We ran r²SCAN on Ga₅RhLa (P4/mmm) and found that its energy above the convex hull is 73 meV atom⁻¹, its cohesion energy is 3.96 eV per atom, its DOS at the Fermi level is 0.30 per eV per atom, its Sommerfeld parameter γ from the bare DOS at EF is 4.90 mJ/(mol K²) and its volumetric mass density is 7.21 g/cm^3.
We ran a learned potential, harmonic, on a structure that the potential relaxed and DFT didn't on Be2SiON2 (Cmc21) and found that its MLIP ratio of the top to the bottom of the first phonon gap (1 if gapless) is 1, its zero-point vibrational energy (ZPVE) from a machine-learning interatomic potential is 117.7 meV atom⁻¹ and its harmonic lattice entropy at 298 K from ML force field phonons is 42.0 J/(mol K).
When Zn₃V₁₂Si (Pmmm) is calculated with r²SCAN, the energy above the convex hull is 36 meV atom⁻¹, the cohesion energy is 4.20 eV per atom, the DOS at the Fermi level is 1.08 per eV per atom, the Sommerfeld parameter γ from the bare DOS at EF is 40.6 mJ/(mol K²) and the volumetric mass density is 6.48 g/cm^3.
When SnCu₅As (P4/mmm) is calculated with r²SCAN, the energy above the convex hull is 86 meV atom⁻¹, the cohesion energy is 3.60 eV per atom, the DOS at the Fermi level is 0.26 per eV per atom, the Sommerfeld parameter γ from the bare DOS at EF is 4.27 mJ/(mol K²), the volumetric mass density is 8.33 g/cm^3 and the formation energy with SOC is 0.058 eV per atom.
We ran r2SCAN+rVV10 on Au₂La₅O₂ (Fmmm) and found that its energy above the convex hull is 39 meV atom⁻¹, its cohesion energy is 5.58 eV per atom, its DOS at the Fermi level is 0.57 per eV per atom, its Sommerfeld parameter γ from the bare DOS at EF is 12.06 mJ/(mol K²), its volumetric mass density is 7.87 g/cm^3 and its formation energy with SOC is -1.765 eV per atom.
When Pd₂CsF₆ (Fd-3m) is calculated with r²SCAN, the energy above the convex hull is 30 meV atom⁻¹, the cohesion energy is 3.43 eV per atom, the DOS at the Fermi level is 0.17 per eV per atom, the Sommerfeld parameter γ from the bare DOS at EF is 3.69 mJ/(mol K²) and the volumetric mass density is 4.87 g/cm^3.
When a (1 0 0)-oriented Al₂Co₃B₂ surface (Cmmm) (5.8 Å thick film) is calculated with PBEsol+DMFT, the coefficient of the T-linear term in the electronic heat capacity is 29.470 mJ/(mol K²).
We ran PBEsol+DMFT on TiSnS2Se2 (P-3m1) (at 6 GPa) and found that its coefficient of the T-linear term in the electronic heat capacity is 1.716 mJ/(mol K²).
We ran PBEsol on Ba3InO (Pm-3m) and found that its frequency of the lowest Γ-point optical mode (negative values denote imaginary frequencies) is 35.65 cm⁻¹, its αV/3 (300 K) is 16.63 ×10⁻⁶ K⁻¹, its Grüneisen parameter at 300 K is 1.401, its constant-pressure heat capacity (Cp) at 300 K is 126.95 J/(mol K) and its entropy at 298.15 K is 250.55 J/(mol K).
When yttrium(III) phosphide (YP) (Fm-3m) is calculated with a learned potential, quasi-harmonic to first order, at constant pressure, without any electrons' part, on a structure that the potential relaxed and DFT didn't, the constant-pressure heat capacity at 300 K from a machine-learning potential is 46.0 J/(mol K).
We ran r²SCAN on Zr₂NpLi₂S₆ (C2/m) and found that its energy above the convex hull is 58 meV atom⁻¹, its cohesion energy is 5.14 eV per atom, its DOS at the Fermi level is 0.34 per eV per atom, its Sommerfeld parameter γ from the bare DOS at EF is 8.7 mJ/(mol K²), its volumetric mass density is 4.55 g/cm^3 and its formation energy with SOC is -1.800 eV per atom.
When Zn₂FeMn (Cmmm) is calculated with r²SCAN, the energy above the convex hull is 37 meV atom⁻¹, the cohesion energy is 2.75 eV per atom, the DOS at the Fermi level is 0.54 per eV per atom, the Sommerfeld parameter γ from the bare DOS at EF is 5.12 mJ/(mol K²) and the volumetric mass density is 7.67 g/cm^3.
When Ru₂LaSi (Cmcm) is calculated with r²SCAN, the energy above the convex hull is 16 meV atom⁻¹, the cohesion energy is 5.93 eV per atom, the DOS at the Fermi level is 0.56 per eV per atom, the Sommerfeld parameter γ from the bare DOS at EF is 5.28 mJ/(mol K²) and the volumetric mass density is 8.06 g/cm^3.
We ran r²SCAN on ZnPt₆Y (P4/mmm) and found that its energy above the convex hull is 5 meV atom⁻¹, its cohesion energy is 5.67 eV per atom, its DOS at the Fermi level is 0.79 per eV per atom, its Sommerfeld parameter γ from the bare DOS at EF is 14.96 mJ/(mol K²), its volumetric mass density is 17.2 g/cm^3 and its formation energy with SOC is -0.672 eV per atom.
We ran r²SCAN on ZnBaOSe (Cmcm) and found that its entropy of lattice vibrations at 50 K is 17.6 J/(mol K), its entropy of lattice vibrations at 100 K is 52.0 J/(mol K), its entropy of lattice vibrations at 200 K is 104.4 J/(mol K), its entropy of lattice vibrations at 298 K is 140.0 J/(mol K), its entropy of lattice vibrations at 600 K is 206.4 J/(mol K) and its entropy of lattice vibrations at 1000 K is 256.8 J/(mol K).
When HfNb2Mn3 (P4/mmm) is calculated with r²SCAN, the energy above the convex hull is 123 meV atom⁻¹, the cohesion energy is 4.81 eV per atom, the DOS at the Fermi level is 0.63 per eV per atom, the Sommerfeld parameter γ from the bare DOS at EF is 8.88 mJ/(mol K²), the volumetric mass density is 10.04 g/cm^3 and the formation energy with SOC is 0.007 eV per atom.
When RhPdNiS₄ (Imma) is calculated with r²SCAN, the energy above the convex hull is 39 meV atom⁻¹, the cohesion energy is 4.20 eV per atom, the DOS at the Fermi level is 0.47 per eV per atom, the Sommerfeld parameter γ from the bare DOS at EF is 7.77 mJ/(mol K²) and the volumetric mass density is 5.64 g/cm^3.
We ran r²SCAN on PdCoNi₄Se₈ (F-43m) and found that its energy above the convex hull is 24 meV atom⁻¹, its cohesion energy is 3.75 eV per atom, its DOS at the Fermi level is 0.37 per eV per atom, its Sommerfeld parameter γ from the bare DOS at EF is 12.0 mJ/(mol K²) and its volumetric mass density is 6.64 g/cm^3.
When Ba₃As₂P (P-62m) is calculated with r2SCAN+rVV10, the entropy of lattice vibrations at 50 K is 41.4 J/(mol K), the entropy of lattice vibrations at 100 K is 108.0 J/(mol K), the entropy of lattice vibrations at 200 K is 198.0 J/(mol K), the entropy of lattice vibrations at 298 K is 255.0 J/(mol K), the entropy of lattice vibrations at 600 K is 357.6 J/(mol K) and the entropy of lattice vibrations at 1000 K is 433.8 J/(mol K).
We ran r²SCAN on non-crystalline iron-silicon-boron (77 at.% Fe, 7 at.% Si and 16 at.% B) (remark: a learned potential made the glass) and found that its S_vib(300 K) is 3.02 k_B per atom and its zero point energy EZP is 48.2 meV atom⁻¹.
When Rh₃BaGe₂ (Imma) is calculated with r2SCAN, harmonic, at constant volume, the molar heat capacity at constant volume at 298 K (harmonic, r²SCAN) is 142.8 J/(mol K).
When anti-NiAs-type rhodium monoboride (RhB) is calculated with PET-OMAD-S (machine-learned potential), the frequency of the lowest Γ-point optical mode (negative values denote imaginary frequencies) is 201.1 cm⁻¹, the αV/3 (300 K) is 6.217 ×10⁻⁶ K⁻¹, the Grüneisen parameter at 300 K is 1.616, the constant-pressure heat capacity (Cp) at 300 K is 40.02 J/(mol K) and the entropy at 298.15 K is 40.24 J/(mol K).
We ran PBEsol+DMFT on NbSnS2Se2 (P-3m1) and found that its coefficient of the T-linear term in the electronic heat capacity is 6.828 mJ/(mol K²).
We ran r²SCAN on IrRuSrGe₂ (I-4m2) and found that its energy above the convex hull is 0.0 meV atom⁻¹, its cohesion energy is 5.25 eV per atom, its DOS at the Fermi level is 0.43 per eV per atom, its Sommerfeld parameter γ from the bare DOS at EF is 5.05 mJ/(mol K²), its volumetric mass density is 9.14 g/cm^3 and its formation energy with SOC is -0.649 eV per atom.
We ran r²SCAN on Mn2VS4 (P-1) and found that its entropy of lattice vibrations at 50 K is 13.3 J/(mol K), its entropy of lattice vibrations at 100 K is 51.1 J/(mol K), its entropy of lattice vibrations at 200 K is 130.2 J/(mol K), its entropy of lattice vibrations at 298 K is 189.7 J/(mol K), its entropy of lattice vibrations at 600 K is 305.2 J/(mol K) and its entropy of lattice vibrations at 1000 K is 392.7 J/(mol K).
When amorphous Ge35As30S35 is calculated with r2SCAN+rVV10 (remark: a learned potential made the glass), the S_vib(300 K) is 4.02 k_B per atom and the zero point energy EZP is 35.3 meV atom⁻¹.
When Ir₃Nb (R-3m) is calculated with PBEsol+DMFT, the coefficient of the T-linear term in the electronic heat capacity is 3.476 mJ/(mol K²).
We ran r2SCAN+rVV10 on La₄PTeSe₂ (P2/m) and found that its energy above the convex hull is 27 meV atom⁻¹, its cohesion energy is 5.62 eV per atom, its DOS at the Fermi level is 0.46 per eV per atom, its Sommerfeld parameter γ from the bare DOS at EF is 8.72 mJ/(mol K²), its volumetric mass density is 6.15 g/cm^3 and its formation energy with SOC is -2.073 eV per atom.
We ran r2SCAN+U on cubic quadruple perovskite Mn₇PbO₁₂ and found that its energy above the convex hull is 17 meV atom⁻¹, its DOS at the Fermi level is 0.13 per eV per atom, its Sommerfeld parameter γ from the bare DOS at EF is 6.0 mJ/(mol K²), its volumetric mass density is 6.30 g/cm^3 and its formation energy with SOC is -1.904 eV per atom.
When Al₄Au₂Sr (Pnma) is calculated with r²SCAN, the energy above the convex hull is 9 meV atom⁻¹, the cohesion energy is 3.85 eV per atom, the DOS at the Fermi level is 0.28 per eV per atom, the Sommerfeld parameter γ from the bare DOS at EF is 4.69 mJ/(mol K²), the volumetric mass density is 7.00 g/cm^3 and the formation energy with SOC is -0.589 eV per atom.
When In₂Au₄CaSr (R-3m) is calculated with r²SCAN, the energy above the convex hull is 63 meV atom⁻¹, the cohesion energy is 3.42 eV per atom, the DOS at the Fermi level is 0.40 per eV per atom, the Sommerfeld parameter γ from the bare DOS at EF is 7.52 mJ/(mol K²), the volumetric mass density is 10 g/cm^3 and the formation energy with SOC is -0.625 eV per atom.
When Ga₂Fe₂LaB (P4/mmm) is calculated with r²SCAN, the energy above the convex hull is 191 meV atom⁻¹, the cohesion energy is 4.53 eV per atom, the DOS at the Fermi level is 0.34 per eV per atom, the Sommerfeld parameter γ from the bare DOS at EF is 4.86 mJ/(mol K²) and the volumetric mass density is 7.03 g/cm^3.